Task: estimate the PBE0 result for a vacancy–As defect pair (V_Si–As_Si) in alpha-quartz silica (space group P3_221) (remark: As_Si–v_Si(+1) may not be converged).
Answer: association energy for (As_Si-V_Si)⁺¹ formed from As_Si⁺¹ + V_Si⁰ (isolated defects minus complex) 0.89 eV

Task: estimate the hybrid DFT (HSE06) result for a Sn–B defect pair (Sn_C–B_C) in cubic diamond (carbon).
Answer: association energy for (B_C-Sn_C)⁺¹ formed from B_C⁻¹ + Sn_C⁰ + 2 h⁺ (isolated defects minus complex) 2.64 eV, association energy for (B_C-Sn_C)⁰ formed from B_C⁻¹ + Sn_C⁰ + h⁺ (isolated defects minus complex) 1.37 eV and association energy for (B_C-Sn_C)⁻¹ formed from B_C⁻¹ + Sn_C⁰ (isolated defects minus complex) -1.07 eV